Calculations on GeO (Pmn2₁, No. 31) with r²SCAN+SOC yield an intrinsic carrier concentration at 600 K of 4.1e+14 cm^-3 and an intrinsic carrier concentration at 900 K of 4.5e+16 cm^-3.
Calculations on SrGe₅Te₆ (C2/m, No. 12) with rev-vdW-DF2 (remark: doubtful) yield a mh* (harmonic average over directions) of 0.148 m0.